First-principles data

crystal & space group & theory & result \\
\hline
Bi4S6Sb4SeTe5 & Pm & r²SCAN+D3(BJ) & unit cell volume 575.8 Å³; number of formula units Z 1 \\
TaCr2 & P63/mmc & DFT-PBEsol & unit cell volume (12 atoms) 161.5 Å³ \\